At the r²SCAN level, Sr2YbSbO6 in P21/c shows an other spins edge below the valence band top of 0.45 eV and an other spins edge above the conduction band bottom of 2.97 eV. At the r2SCAN+U level, CaCo2(PO4)2 in C2/c shows an other spins edge below the valence band top of 0.17 eV and an other spins edge above the conduction band bottom of 0.73 eV. According to r2SCAN+rVV10, C30H22Co2N4O10 in P-1 has an other spins edge below the valence band top of 0.29 eV and an other spins edge above the conduction band bottom of 0.13 eV. At the r2SCAN+U level, RbCrF6 in R-3 shows an other spins edge below the valence band top of 1.42 eV and an other spins edge above the conduction band bottom of 0.90 eV. At the r2SCAN+rVV10 level, C13H13CuKN2O3S in P-1 shows an other spins edge below the valence band top of 0.01 eV and an other spins edge above the conduction band bottom of 0.91 eV. At the r2SCAN+rVV10 level, PdH2S4O14 in P21/c shows an other spins edge below the valence band top of 0.67 eV and an other spins edge above the conduction band bottom of 3.15 eV. At the r²SCAN level, CaAgRuF6 in P42nm shows an other spins edge below the valence band top of 0.40 eV and an other spins edge above the conduction band bottom of 1.22 eV. At the r2SCAN+U level, K2TlNpCl6 in P21/c shows an other spins edge below the valence band top of 1.64 eV and an other spins edge above the conduction band bottom of 0.56 eV. According to r2SCAN+U, Eu2Cu(SO4)2(OH)4 in P21/c has an other spins edge below the valence band top of 0.86 eV and an other spins edge above the conduction band bottom of 2.05 eV. At the r2SCAN+U level, Dy2Co(SO4)2(TeO3)2 in P-1 shows an other spins edge below the valence band top of 0.04 eV and an other spins edge above the conduction band bottom of 0.37 eV. According to r2SCAN+U, AgNi2TeO6 in P1 has an other spins edge below the valence band top of 0.25 eV and an other spins edge above the conduction band bottom of 1.46 eV. According to r2SCAN+rVV10, KAc2US6 in R3 has an other spins edge below the valence band top of 0.59 eV and an other spins edge above the conduction band bottom of 0.46 eV. According to r2SCAN+U, Ba2Bi2CuMgF14 in C2/c has an other spins edge below the valence band top of 0.03 eV and an other spins edge above the conduction band bottom of 2.42 eV. According to r²SCAN, La3BeVS7 in P63 has an other spins edge below the valence band top of 0.30 eV and an other spins edge above the conduction band bottom of 0.51 eV. At the r2SCAN+U level, RbNiCr2O8 in P-3 shows an other spins edge below the valence band top of 0.30 eV and an other spins edge above the conduction band bottom of 1.37 eV. According to r2SCAN+U, AlV3O6 in C2 has an other spins edge below the valence band top of 0.33 eV and an other spins edge above the conduction band bottom of 0.79 eV.